First-principles data

With LDA, we obtain for a two-dimensional crystal of alpha-TiNI (thickness 1 layer) a cleavage energy Ecl of 0.2 J m⁻².
Calculations on ordered Rb0.5K0.5Te (P63/mmc) with r²SCAN yield an ion-clamped dielectric constant (r²SCAN) of 4.21.